orthorhombic elemental silicon (Si) (space group Cmmm, orthorhombic) by DFT (PBEsol) → volume of the conventional unit cell 29.52 Å³, number of atoms in the cell 2, volume per atom 14.76 Å³
cubic Ta<sub>4</sub>Co<sub>2</sub>N (space group Fd-3m, cubic) by DFT (r2SCAN) → volume of the conventional unit cell (Z = 16) 1541 Å³
L12 VPd<sub>3</sub> by DFT (r2SCAN) → volume of the conventional unit cell 58.24 Å³, number of atoms in the cell 4
tetragonal SrGeN (space group P4/nmm, tetragonal) by hybrid DFT (HSE06) → volume of the conventional unit cell 110.7 Å³, number of atoms in the cell 6, volume per atom 18.46 Å³
Co2AgSi4 (space group R-3m) by DFT (PBEsol) → volume of the conventional unit cell (hexagonal axes) 291.3 Å³, number of formula units Z 3, volume per atom 13.87 Å³
orthorhombic ZrPdAs (space group Pmmn, orthorhombic) by DFT (r2SCAN) → volume of the conventional unit cell (Z = 10) 516.9 Å³
orthorhombic PtPdCo<sub>3</sub> (space group Imm2, orthorhombic) by DFT (PBEsol) → volume of the conventional unit cell 123.9 Å³, number of atoms in the cell 10, volume per atom 12.39 Å³
rhombohedral Hg<sub>2</sub>Zn<sub>3</sub>S<sub>3</sub>Se<sub>2</sub> (space group R3m, rhombohedral) by DFT (PBEsol) → volume of the conventional unit cell (hexagonal axes, 30 atoms) 681.2 Å³, volume per atom 22.71 Å³